Computed values

When cadmium diarsenide (CdAs₂) (space group Pna2₁, #33) is calculated with r2SCAN, the cell volume (Z = 4) is 330.0 Å³. We ran HSE06 on Cd3HgO4 (space group Pm-3m) and found that its cell volume is 106.8 Å³ and its number of formula units Z is 1.